Calculations on Rb2PbCd2Se4 (C2/m) with TASK yield a calculated smallest direct gap of 2.908 eV.
With r2SCAN, we obtain for PdAu3Al2 (C2/m) a reflectance (450 nm) of 54 %, a reflectance (550 nm) of 64 %, a reflectance (633 nm) of 70 % and a reflectance (650 nm) of 71 %.
With r2SCAN, we obtain for the PtV–a-SiO2 interface (remark: a learned potential made the glass) an effective work function of 4.489 eV, a work function of the parted electrode of 4.463 eV and a unrelaxed work of separation of 1.196 J/m².
With PET-OMat-S (machine-learned potential), we obtain for Tl2LiAgBr2Cl2 (Pmm2) a formation energy of -1.10 eV per atom.
With PBEsol, we obtain for Ba6Zn2HgIn3 (Immm) (+2.25% shear deformation between [010] and [100]) a density of states within about 0.4 eV of the Fermi level of 0.722 states/eV per atom, an energy relative to the unstrained cell of 1.226 meV/atom and a shear stress of 0.497 GPa.
With r2SCAN, we obtain for RaPbWO6 (P312) a density of 7.686 g/cm³, a mean distance to the nearest neighbour of 2.055 Å, a lattice constant a of 5.559 Å, a lattice constant c of 5.757 Å and a mean distance from the W site to its 6 nearest neighbours of 1.930 Å.
With HSE06, we obtain for interstitial O in columbite-type MgV2O6 (Pbcn) a transition level above valence band (+2/+1) of 1.17 eV, a transition level below conduction band (+2/+1) of 2.40 eV, a transition level above valence band (+1/0) of 1.59 eV and a transition level below conduction band (+1/0) of 1.97 eV.
With r2SCAN, we obtain for tribarium tungstate (C2/m) a hole mass (at 3° from the normal to the bc plane) of 1.6 m_e, a hole mass (at 3° from c) of 1.9 m_e and a hole mass (along b) of 3.1 m_e.
Calculations on InTiSnCl6 (C2) with r2SCAN+U+rVV10 yield an other spins edge below the valence band top of 0.55 eV and an other spins edge above the conduction band bottom of 0.58 eV.
With r2SCAN+U, we obtain for BaY2NiO5 (Immm) a mean Bader charge (Ba) of 1.55 e, a mean Bader charge (Y) of 2.18 e, a mean Bader charge (Ni) of 1.25 e and a mean Bader charge (O) of -1.43 e.
With r2SCAN with HSE06 band edges, we obtain for interstitial In in 2H-CuInO2 (P63/mmc) (remark: further charges may be stable) an emission width at 300 K (electron capture at charge +2) of 0.30 eV.
With r2SCAN, we obtain for W2Tc5Ge2 (I4mm) a volume of 14.6 Å³ per atom.
With r2SCAN, we obtain for Pr5Ru2O12 (C2/m) a nearest neighbours (Ru–O) of 1.94 Å and a nearest neighbours (Pr–O) of 2.40 Å.
Calculations on Ga2SeO6 (P4_2/mnm) with the study of doping limits (r2SCAN+rVV10, against HSE06's band edges) yield a p-type doping limit above the valence-band top of 0.60 eV and a n-type doping limit below the conduction-band bottom of -0.31 eV.
Calculations on the random-alloy phase of NiMn0.5Cu0.5F6 (R-3) with r2SCAN+U yield a mean nearest neighbour distances (Mn–F) of 1.82 Å and a mean nearest neighbour distances (Cu–F) of 1.88 Å.
With HSE06, we obtain for MgAgAs-type TiPtGe (+2.4% biaxial strain parallel to (110)) a calculated band gap of 1.38 eV.
Calculations on SmBi2O4Cl (P4/mmm) with r2SCAN (remark: doubtful: the cell isn't fully relaxed) yield a lowest optical phonon at the zone centre (negative if imaginary) of 57.15 cm⁻¹.
With r2SCAN, we obtain for chalcopyrite zinc silicon arsenide a static dielectric constant of 12.6.
Calculations on LaSiBO5 (P3_1) with r2SCAN (remark: signs depend on the cell's orientation) yield a second-harmonic coefficient (d11) of 0.74 pm/V, a second-harmonic coefficient (d33) of -0.64 pm/V, a second-harmonic coefficient (d31) of 0.35 pm/V and a second-harmonic coefficient (d22) of 0.31 pm/V.
Calculations on La5Rh2Bi (I4/mcm) with r2SCAN yield a calculated band gap with spin-orbit coupling of 0.00 eV.
With r2SCAN+U, we obtain for Fe2Ge3O8 (C2/m) a mean Bader basin volume (Fe) of 10.8 Å³, a mean Bader basin volume (Ge) of 6.1 Å³ and a mean Bader basin volume (O) of 12.2 Å³.
With an optimally tuned hybrid, we obtain for NaSmP2S6 (P2_1/c) (using the r²SCAN-relaxed structure) (remark: 4f levels left out) a calculated band gap of 4.47 eV.
Calculations on karelianite (vanadium sesquioxide) with r2SCAN+U yield a lowest optical vibration of 223 cm⁻¹.
With HSE06, we obtain for K2SiAsP (Ima2) (-2.4% uniaxial deformation along [001]) a calculated smallest direct gap of 2.355 eV, an energy relative to the unstrained cell of 1.675 meV/atom and a uniaxial stress, positive in tension of -0.783 GPa.
With r2SCAN, we obtain for lithium gallium selenide (Pna2_1) (absolute temperature 300 K) a median free path (heat carriers) of 130 nm, a median speed (heat carriers) of 1.9 km/s and a median lifetime (heat carriers) of 66 ps.
With r2SCAN, we obtain for CaCu4Al6 (P-6m2) a field gradient Vzz (Ca) of -1.37 ×10²¹ V/m², a field gradient's asymmetry (Ca) of 0.00, a quadrupole coupling size (Ca) of 1.35 MHz and a highest NQR line (Ca) of 0.290 MHz.
Calculations on interstitial H in open-framework Si (Si24) (Cmcm) (in the growth that favours it most) with r2SCAN with HSE06 band edges yield a formation energy with Fermi level at valence band top (charge +1) of 1.38 eV and a formation energy with Fermi level at valence band top (charge -1) of 2.64 eV.
With PBE0, we obtain for ZnInGaTe2Se2 (C2) a transverse speed of sound in a polycrystal of 1.909 km/s and an elastic Debye temperature of 204.8 K.
Calculations on V3Ni2Pd2As4 (Pm) with r2SCAN yield a resistivity times mean free path along worst axis of 59.6 ×10⁻¹⁶ Ω m² and a spin polarisation of current of -13 %.
Calculations on KLi2VO4 (I-42m) with r2SCAN yield a lowest optical phonon at the zone centre (negative if imaginary) of 158.4 cm⁻¹.
With r2SCAN, we obtain for Sr2In5Sn (I4mm) a field gradient Vzz (Sr) of 0.45 ×10²¹ V/m², a field gradient's asymmetry (Sr) of 0.58, a quadrupole coupling size (Sr) of 3.32 MHz, a highest NQR line (Sr) of 0.538 MHz, a field gradient Vzz (Sn) of 11.7 ×10²¹ V/m² and a field gradient's asymmetry (Sn) of 0.00.
Calculations on RePtMo2S8 (P-6m2) with r2SCAN+D3(BJ) yield a density of states within about 0.4 eV of the Fermi level of 0.394 states/eV per atom, a spin polarisation near the Fermi level of 17.07 %, a shear modulus (Hill average) of 24.25 GPa, a Young's modulus (Hill average) of 63.02 GPa, an elastic constant C11 of 143.7 GPa and an elastic constant C12 of 84.38 GPa.